Computed values

a learned potential, quasi-harmonic to first order, on a structure that the potential relaxed and DFT didn't predicts that Ti₂CeO₆ (C2/m) has a mean linear thermal expansion at 300 K by a learned potential of 7.7 10⁻⁶/K, a mean linear thermal expansion from 300 to 1000 K by a learned potential of 9.1 10⁻⁶/K, a mean Grüneisen parameter at 300 K by a learned potential of 1.48 and a thermal pressure coefficient at 300 K by a learned potential of 3.77 MPa/K. a learned potential, quasi-harmonic to first order, on a structure that the potential relaxed and DFT didn't predicts that Au₃Ba₂Ge₅ (P4̄m2) has a mean linear thermal expansion at 300 K by a learned potential of 15.0 10⁻⁶/K, a mean Grüneisen parameter at 300 K by a learned potential of 1.93, a thermal pressure coefficient at 300 K by a learned potential of 3.50 MPa/K, a thermal expansion along a at 300 K by a learned potential of 13.3 10⁻⁶/K, a thermal expansion along b at 300 K by a learned potential of 13.3 10⁻⁶/K and a thermal expansion along c at 300 K by a learned potential of 18.5 10⁻⁶/K.